DFT results

When La2Pt4Ga3Al in P-4m2 is calculated with DFT (r2SCAN), the volume of the unit cell is 194.8 Å³ and the number of formula units Z is 1.
When W3VGeSi7 in P4mm is calculated with DFT (r2SCAN), the cell volume (12 atoms) is 161.0 Å³ and the volume per atom is 13.42 Å³.
When monoclinic AlK3O3 in C2/m is calculated with hybrid DFT (HSE06), the conventional cell volume (Z = 4) is 488.0 Å³.
When BaSrCa4La2Ni2 in I4/mmm is calculated with r2SCAN+SOC, the unit-cell volume is 735.0 Å³, the number of formula units Z is 2 and the volume per atom is 36.75 Å³.
When trigonal CRu7 in P-3m1 is calculated with DFT (r2SCAN), the unit cell volume (Z = 10) is 1002 Å³.
When orthorhombic Co2La3O7 in Cmcm is calculated with PBE+U, the conventional cell volume (Z = 4) is 627.8 Å³ and the volume per atom is 13.08 Å³.
When YInAl2N4 in P4/mmm is calculated with DFT (PBEsol), the unit cell volume is 90.74 Å³ and the number of atoms in the cell is 8.
When orthorhombic AuCuMg6Zn4 in Imm2 is calculated with SOGGA, the volume of the conventional unit cell is 401.7 Å³ and the number of formula units Z is 2.
When tetragonal Er2ReSi3Ti2 in I4/m is calculated with DFT (r2SCAN), the unit cell volume is 562.6 Å³, the number of atoms in the cell is 32 and the volume per atom is 17.58 Å³.
We ran MACE-MPA-0 (machine-learned potential) on cubic CsI6RbSn in F-43m and found that its unit cell volume is 1701 Å³, its number of formula units Z is 4 and its volume per atom is 47.26 Å³.
We ran r2SCAN+D3(BJ)-ATM+SOC on Al4P2AsSb in R3m and found that its unit cell volume (hexagonal axes, 24 atoms) is 550.0 Å³.
We ran optPBE-vdW on rhombohedral LiNSTh in R-3m and found that its cell volume V (hexagonal axes) is 434.6 Å³, its number of atoms in the cell is 24 and its volume per atom is 18.11 Å³.
We ran SevenNet-l3i5 (machine-learned potential) on VWO5 in Cc and found that its cell volume is 328.9 Å³ and its number of formula units Z is 4.
When orthorhombic AsB3N2 in Imm2 is calculated with DFT (PBE), the unit-cell volume (Z = 2) is 99.72 Å³.
When tetragonal FeGa5Zr in P4/mmm is calculated with DFT (PBEsol), the unit cell volume (7 atoms) is 109.7 Å³.
We ran DFT (r2SCAN) on orthorhombic As2BaNi in Cmcm and found that its volume of the conventional unit cell (16 atoms) is 346.1 Å³.
When SrZn2(AsO4)2 in P21/c is calculated with hybrid DFT (HSE06), the unit cell volume is 789.4 Å³ and the number of atoms in the cell is 52.
When rhombohedral LiPSn in R-3m is calculated with rev-vdW-DF2, the unit cell volume (hexagonal axes, Z = 6) is 374.6 Å³.
When W2Sn3Se10 in C2/m is calculated with rev-vdW-DF2, the unit cell volume is 730.4 Å³, the number of atoms in the cell is 30 and the volume per atom is 24.35 Å³.
When Ce2FeGe4 in Amm2 is calculated with DFT (PBEsol), the cell volume V is 272.2 Å³ and the number of formula units Z is 2.
When rhombohedral Cl2Fe in R-3m is calculated with rev-vdW-DF2, the conventional cell volume (hexagonal axes, Z = 3) is 183.0 Å³ and the volume per atom is 20.33 Å³.
We ran hybrid DFT (HSE06) on tetragonal Au4MnSc in P4/mmm and found that its cell volume V (Z = 1) is 106.8 Å³.
We ran r2SCAN+rVV10 on monoclinic BiMnS4Sb in P21 and found that its unit cell volume (Z = 2) is 329.1 Å³.
We ran r2SCAN+rVV10 on RbTlGeOS2 in C2/m and found that its unit cell volume is 615.6 Å³, its number of formula units Z is 4 and its volume per atom is 25.65 Å³.